Task: estimate the PBE+D3 result for B4Li2O7 in I4_1cd.
Answer: unit cell volume (Z = 8) 936.0 Å³

Q: What does r2SCAN give for Ir19Al18Si24 in I4/mmm?
A: The unit cell volume is 1845 Å³, the number of atoms in the cell is 122 and the volume per atom is 15.12 Å³.

Task: estimate the PET-OMat-S (machine-learned potential) result for Co4Pt3 in I4/mmm.
Answer: unit cell volume (14 atoms) 182.7 Å³

Task: estimate the PBEsol result for H2IrMg2 in Cmcm.
Answer: unit cell volume (Z = 4) 259.8 Å³

Q: What does r2SCAN give for CeGeNi in Pnma?
A: The unit cell volume (Z = 4) is 224.0 Å³.

Q: What does r2SCAN give for CdGeSn2Te5Zn in R3m?
A: The unit cell volume (hexagonal axes, Z = 3) is 947.7 Å³.

Q: What does optB86b-vdW give for B32 InLi?
A: The unit cell volume is 321.2 Å³, the number of formula units Z is 8 and the volume per atom is 20.07 Å³.

Task: estimate the MACE-MPA-0 (machine-learned potential) result for CuMgY2 in Cmmm.
Answer: unit cell volume (Z = 2) 195.2 Å³ and volume per atom 24.40 Å³